Computed values

Crystal & Space group & System & Theory & Result \\
\hline
AgIn$_{3}$Bi & No. 11 & - & r2SCAN+rVV10 & plasma frequency 5.75 eV; rms Fermi velocity 8.99 ×10⁵ m/s; resistivity times mean free path 14.4 ×10⁻¹⁶ Ω m²; lowest plasma frequency 4.62 eV; highest plasma frequency 6.58 eV; resistivity times mean free path along best axis 11.4 ×10⁻¹⁶ Ω m² \\
C8H10ClN3O & P-1 & at 1.5 GPa & r2SCAN+D3(BJ) & lattice constant a 6.803 Å; lattice constant b 8.122 Å; lattice constant c 8.388 Å; density 1.586 g/cm³; mean distance to the nearest neighbour 1.135 Å; shortest distance from N to its first shell of neighbours 1.022 Å \\
SrRh$_{12}$Si$_{6}$ & No. 166 & - & DFT (r2SCAN) & colour CIELAB (L*) 76; colour CIELAB (a*) 0.00; colour CIELAB (b*) 3; colour CIELAB (C*) 3 \\
MgCd$_{2}$SeTe$_{2}$ & No. 8 & - & DFT (r2SCAN) & lowest optical phonon at the zone centre (negative if imaginary) 39.74 cm⁻¹; mean lattice thermal conductivity at 300 K 4.689 W/(m K); mean lattice thermal conductivity at 300 K with a single isotope of each element 4.780 W/(m K) \\